{"compound": "CsK₂FeH₆", "space_group": "I4/mmm", "method": "r²SCAN", "electron effective mass m_n* (density of states) [m_0]": 4.5, "effective conduction band density of states (300 K) [cm^-3]": 2.4e+20, "separation between the lowest conduction band and the next one of the same spin [eV]": 0.20, "m*_DOS,h [m_0]": 38, "effective density of states in the valence band at 300 K [cm^-3]": 5.8e+21, "splitting between the top valence band and the next same-spin band [eV]": 0.00}
{"compound": "Fe₂As", "space_group": "P4/nmm", "method": "revPBE+D3", "remark": "in its own antiferromagnetic order", "total magnetic moment per atom [μ_B/atom]": 0.00}
{"compound": "K₂Pd₃Te₄", "space_group": "P6₂22", "method": "r²SCAN", "κ_L along the highest-κ direction at 300 K (r2SCAN, BTE) [W m-1 K-1]": 0.49}
{"compound": "K₃NbO₄", "space_group": "I4/mmm", "method": "HSE", "heat of formation [eV atom⁻¹]": -1.77}
{"compound": "boron subarsenide (B₆As)", "measured": "density 3.59 g/cm³ (boron carbide type, rhombohedral, 300 K, pycnometric)", "method": "r²SCAN", "E above hull [meV atom⁻¹]": 0.0, "cohesive energy [eV atom⁻¹]": 5.93, "mass density [g cm⁻³]": 3.59}
{"compound": "PrTeI", "space_group": "Pmmn", "system": "interstitial phosphorus atom (Pᵢ)", "method": "r2SCAN+rVV10, against HSE06's band edges", "remark": "4f levels left out", "position of the defect's donor level below E_CBM [eV]": 1.16, "energy of the defect's acceptor level (E_VBM = 0) [eV]": 1.24, "ionisation energy of the defect's deepest level with respect to the closer band edge [eV]": 1.04}
{"compound": "TiRuAs", "space_group": "Pnma", "method": "r²SCAN", "nearest-neighbour Ru–As distance [Å]": 2.42, "nearest-neighbour Ti–As distance [Å]": 2.69}
{"compound": "infinite-layer BaCuO₂", "system": "neutral oxygen vacancy (V_O), 32-site supercell", "method": "DFT-LDA", "near-Fermi-level density of states (DOS, window half-width ≈ 0.4 eV) [states/eV per atom]": 0.240}